K₃Sn(CO₃)(PO₄) [P2₁/m, #11] | DFT (r2SCAN) | C–O nearest-neighbor distance: 1.27 Å | P–O nearest-neighbor distance: 1.51 Å | Sn–O nearest-neighbor distance: 2.13 Å | K–O nearest-neighbor distance: 2.53 Å
NbFe₂B₄ [Immm, #71] | DFT (r2SCAN) | closest B–B contact distance: 1.78 Å | Fe–B nearest-neighbor distance: 2.11 Å | Nb–B nearest-neighbor distance: 2.38 Å